First-principles data

RuPdGa2 (space group Fm-3m, #225) by DFT (r2SCAN) -> unit cell volume (16 atoms) 221.9 Å³, volume per atom 13.87 Å³
CaNb6Ga (space group I4/mmm, #139) by DFT (r2SCAN) -> unit cell volume (32 atoms) 635.2 Å³
Bi16GeO19(SO3)7 (space group P1, #1) by hybrid DFT (HSE06) -> unit cell volume (Z = 1) 940.8 Å³
RhNbO4 (space group I41md, #109) by DFT (LDA) -> unit-cell volume (24 atoms) 263.4 Å³, volume per atom 10.98 Å³
Sr18Ni6O29 (space group Pmmm) by DFT (r2SCAN) -> unit-cell volume (Z = 1) 740.9 Å³
C15 ScNi2 by DFT-PBEsol -> unit cell volume 316.0 Å³, number of formula units Z 8
CoP2 (space group P21/c, #14) by vdW-DF2 -> volume of the conventional unit cell 174.2 Å³, number of atoms in the cell 12
SrAl2NbO6 (space group I-42m, #121) by SevenNet-0 (machine-learned potential) -> cell volume 207.3 Å³, number of formula units Z 2
CaSiO2S (space group P4mm, #99) by DFT (r2SCAN) -> unit-cell volume (5 atoms) 66.83 Å³
Ti2Al3Pt3 (space group R-3m, #166) by DFT (r2SCAN) -> unit-cell volume (hexagonal axes, Z = 6) 731.1 Å³, volume per atom 15.23 Å³
CaCu5-type LaCu5 by DFT-PBEsol -> volume of the conventional unit cell (6 atoms) 91.78 Å³
HgThMoSe6 (space group P1, #1) by r2SCAN+rVV10 -> unit cell volume 1972 Å³, number of atoms in the cell 72
Mg4Al6O12Se (space group I-43m, #217) by DFT (r2SCAN) -> cell volume 635.7 Å³, number of formula units Z 2
BiTe (space group P-3m1) by vdW-DF-cx -> volume of the unit cell 406.8 Å³, number of atoms in the cell 12
MgZr3 (space group Pmm2, #25) by r2SCAN+SOC -> conventional cell volume 91.74 Å³, number of formula units Z 1, volume per atom 22.93 Å³
Na5Ir3O12 (space group R-3, #148) by DFT (r2SCAN) -> volume of the conventional unit cell (hexagonal axes, Z = 3) 690.0 Å³